Formula & Symmetry & Case & Theory & Remark & Result \\
\hline
HfMoZn$_{4}$ & F$\bar{4}$3m, cubic & - & r²SCAN & - & bulk elastic modulus 153 GPa \\
Na$_{2}$Sn(BO$_{3}$)$_{2}$ & R$\bar{3}$, rhombohedral & - & HSE06, with r2SCAN's spin-orbit correction & - & computed energy gap of the photodiode's absorbing layer 5.29 eV \\
GaAs/Zn0.875Cd0.125Se on GaAs(110) & - & - & HSE06 + SOC & this method failed a lab check: barrier for electrons & conduction band offset (Zn$_{0.875}$Cd$_{0.125}$Se relative to GaAs) -0.035 eV \\
MgS$_{2}$ & Pa$\bar{3}$, cubic & - & r²SCAN & - & phonon free energy F$_{ph}$(50 K) 46 meV/atom; phonon free energy F$_{ph}$(100 K) 45 meV/atom; phonon free energy F$_{ph}$(200 K) 33 meV/atom; phonon free energy F$_{ph}$(298 K) 13 meV/atom; phonon free energy F$_{ph}$(600 K) -91 meV/atom; phonon free energy F$_{ph}$(1000 K) -287 meV/atom \\
Rb$_{5}$KI$_{6}$ & C2/m, monoclinic & - & r2SCAN+rVV10 & - & computed minimum direct band gap with spin-orbit coupling 4.13 eV \\
ordered AgGaTe$_{1.5}$S$_{0.5}$ & C2, monoclinic & electron carriers & r2SCAN + SOC & - & thermopower at 300 K for a doping level of 1e+18 cm⁻³ -217 μV/K; thermopower at 300 K for a doping level of 1e+19 cm⁻³ -75 μV/K; thermopower at 300 K for a doping level of 1e+20 cm⁻³ -25 μV/K \\
Zr$_{2}$PdSi$_{2}$ & C2/m, monoclinic & - & r²SCAN & - & average net Bader charge per Zr atom 1.44 e; average net Bader charge per Pd atom -1.12 e; average net Bader charge per Si atom -0.88 e \\
a-Al$_{2}$HfO$_{5}$ & - & silver interstitial, mean over sites & r²SCAN & the same calculation in HSE06 failed its lab check; a learned potential made the glass & (3+/2+) triple donor level above the valence band -0.12 eV; (2+/+) double donor level above the valence band 0.34 eV; (+/0) donor level above the valence band 3.91 eV; (0/−) acceptor level above the valence band 3.15 eV; (3+/+) transition level above the valence band 0.11 eV; (+/−) transition level above the valence band 3.53 eV \\
ordered Mg$_{0.5}$Zn$_{0.5}$S & Pna2$_{1}$, orthorhombic & +0.5% biaxial strain in the (001) plane & HSE06 & - & computed band gap E$_{g}$ 3.98 eV \\
ordered Mg$_{2}$IrSn$_{0.5}$Si$_{0.5}$ & P$\bar{6}$m2, hexagonal & - & r²SCAN & - & interband part of Im ε(ω) at a photon energy of 3 eV 6.7; interband part of Im ε(ω) at a photon energy of 5 eV 9.1 \\
CsGaSe$_{2}$ & C2/c, monoclinic & - & PET-OMat-S+D3(BJ) (machine-learned potential) & - & E$_{f}$ -0.98 eV/atom \\
TaPt$_{5}$Si & P4/mmm, tetragonal & neutral platinum vacancy, Pt-rich & r²SCAN & - & E$_{form}$ 1.23 eV \\
CuAl2-type Ta$_{2}$Ni & - & +3% biaxial strain in the (001) plane & HSE06 & without LO-TO splitting & top zone-centre optical mode 363 1/cm \\
TlAuI6 & P-1 & - & r2SCAN+rVV10 & - & centre of gravity of the occupied I 5p states with respect to the top of the valence band -1.85 eV \\
CsCrCl$_{3}$ & C2/c, monoclinic & - & r2SCAN+U+rVV10 & - & shear modulus 9.3 GPa; elastic modulus (E) 24.1 GPa; Poisson's coefficient ν 0.29; mass density 3.53 g/cm³; bulk modulus 19.2 GPa; A^U 1.5 \\
Sb$_{2}$Se$_{2}$Te & R$\bar{3}$m, rhombohedral & -1% uniaxial strain along [0001] & LDA & doubtful: the gap is so narrow that the bands may be crossed or inverted & computed E$_{g}$^dir 0.094 eV \\
CaMg5Rh6 & Immm & - & r²SCAN & - & DOS at the Fermi level 0.48 per eV per atom \\
ScPt$_{8}$ & I4/mmm, tetragonal & - & r2SCAN+SOC & - & computed band gap E$_{g}$ 0.00 eV \\
ZnCoGe$_{2}$O$_{6}$ & P$\bar{1}$, triclinic & - & r2SCAN+U & - & critical temperature for antiferromagnetic order 13 K; mean-field ordering temperature 24 K; Weiss temperature 10 K; magnon bandwidth W 7.1 meV; highest magnon speed 0.96 km/s; minimum spin-wave velocity 0.58 km/s \\
YI$_{3}$ & R$\bar{3}$, rhombohedral & at 300 K & r2SCAN+rVV10 & - & median phonon mean free path for heat conduction 14 nm; κ-weighted median phonon speed 1.1 km/s; median heat-carrier lifetime 11 ps \\
Sr5Mo2N7 & P-1 & electrons & HSE06 + SOC & - & thermopower at 300 K for a doping level of 1e+18 cm⁻³ -613 μV/K; thermopower at 300 K for a doping level of 1e+19 cm⁻³ -416 μV/K; thermopower at 300 K for a doping level of 1e+20 cm⁻³ -225 μV/K; thermopower at 300 K for a doping level of 1e+21 cm⁻³ -70 μV/K \\
Ta$_{3}$SiN & Cmcm, orthorhombic & - & r²SCAN & - & electric field gradient (EFG) V$_{zz}$ at silicon nuclei 1.20 ×10²¹ V/m²; EFG asymmetry parameter η at the Si site 0.01; electric field gradient (EFG) V$_{zz}$ at nitrogen nuclei -1.92 ×10²¹ V/m²; EFG asymmetry parameter η at the N site 0.76; unsigned quadrupole coupling constant (QCC) of N 0.950 MHz; max. NQR freq. (N) 0.894 MHz \\
Sc$_{4}$AuS$_{2}$ & Cmcm, orthorhombic & - & r²SCAN & - & average volume per atom 19.7 A^3/atom \\
Ti$_{5}$Ni$_{3}$ & P4/mmm, tetragonal & - & MACE-MPA-0 (machine-learned potential) & - & C44 54.95 GPa; ν$_{VRH}$ 0.373; polycrystalline longitudinal sound velocity 5.601 km/s; S-wave velocity of the polycrystalline material 2.518 km/s; Debye temperature from elastic constants 346.9 K \\
Ni$_{7}$Mg & Fm$\bar{3}$m, cubic & -0.5% biaxial strain in the (001) plane & r²SCAN & doubtful & magnetization M 0.51 μ_B/atom \\
chalcopyrite In$_{0.5}$Al$_{0.5}$As & - & carbon-on-arsenic substitution, in the growth that favours it most & r2SCAN+rVV10 with HSE06 band edges & - & defect formation energy of the 0 charge state for E$_{F}$ at the valence band edge 2.53 eV; defect formation energy of the -1 charge state for E$_{F}$ at the valence band edge 2.57 eV \\
VSe$_{2}$ & R$\bar{3}$m, rhombohedral & on the lattice of TaSe2 & r2SCAN+D3(BJ) & - & frequency of the lowest Γ-point optical mode (negative values denote imaginary frequencies) 108.3 1/cm \\
ZrFe$_{4}$Ge$_{6}$ & I$\bar{4}$2m, tetragonal & - & r²SCAN & - & shear modulus 88.9 GPa; elastic modulus (E) 214 GPa; Poisson's coefficient ν 0.21; mass density 7.66 g/cm³; bulk modulus 121 GPa; A^U 0.14 \\
ScTiIn$_{2}$ & P4/mmm, tetragonal & - & r²SCAN & - & average volume per atom 20.8 A^3/atom \\
rhombohedral LaAlO$_{3}$(01$\bar{1}$2) grown on cubic MnSe(100) & - & - & r2SCAN+rVV10 & - & shortest distance across the interface 1.98 angstrom \\
Cs3Pr2SmSe6 & C2/m & - & r2SCAN+rVV10 & - & electron DOS mass m$_{de}$ 1.2 m0; 300 K effective density of conduction-band states N$_{C}$ 3.3e+19 per cm³; energy separation to the next conduction band 0.46 eV; hole mass 0.83 m0; effective hole mass for density of states calculations 1.5 m0; effective DOS N$_{v}$ (T = 300 K) 4.8e+19 per cm³ \\
Sm2(CN2)3 & C2/m & (100) surface, ending in N over C & r²SCAN & - & outward displacement of the outermost N atoms relative to the slab centre -0.11 angstrom \\